Simulation summary

With r2SCAN + SOC, we obtain for K3AuGe4 (space group Pmmn) (remark: The undoped crystal's own electrons and holes change the coefficient by 10 μV/K or more up to 10¹⁸ per cm³ at 900 K, and the second set's often at heavier doping and lower temperature too. Those values hang on the gap, and on giving electrons and holes the same relaxation time. r2SCAN usually makes a gap too narrow. HSE06 gives these bands a gap of 1.13 eV) a undoped Seebeck coefficient with scattering by density of states (600 K) of -143 μV/K and a undoped Seebeck coefficient with scattering by density of states (900 K) of -45 μV/K.

With HSE06 + SOC, we obtain for Sc2S3 (space group C2/c) a undoped Seebeck coefficient with scattering by density of states (900 K) of -404 μV/K.

With r2SCAN + SOC, we obtain for Ca3SnH2 (space group No. 63) (remark: The undoped crystal's own electrons and holes change the coefficient by 10 μV/K or more up to 10¹⁹ per cm³ at 600 K and up to 10²⁰ at 900 K, and the second set's often at heavier doping and lower temperature too. Those values, of which some even have their sign reversed, hang on the gap, and on giving electrons and holes the same relaxation time. r2SCAN usually makes a gap too narrow. HSE06 gives these bands a gap of 0.51 eV) a undoped Seebeck coefficient with scattering by density of states (300 K) of -455 μV/K, a undoped Seebeck coefficient with scattering by density of states (600 K) of -308 μV/K and a undoped Seebeck coefficient with scattering by density of states (900 K) of -239 μV/K.

Calculations on ytterbium diiodide (space group No. 164) with r2SCAN + SOC (remark: The undoped crystal's own electrons and holes change the coefficient by 10 μV/K or more up to 10¹⁹ per cm³ at 300 K, up to 10²¹ at 600 K and up to 10²¹ at 900 K, and the second set's often at heavier doping and lower temperature too. Those values, of which some even have their sign reversed, hang on the gap, and on giving electrons and holes the same relaxation time. r2SCAN usually makes a gap too narrow. HSE06 gives these bands a gap of 2.43 eV; The holes are so heavy that they may hop rather than move in bands, which the calculation assumes) yield a undoped Seebeck coefficient with scattering by density of states (300 K) of -576 μV/K, a undoped Seebeck coefficient with scattering by density of states (600 K) of -274 μV/K and a undoped Seebeck coefficient with scattering by density of states (900 K) of -198 μV/K.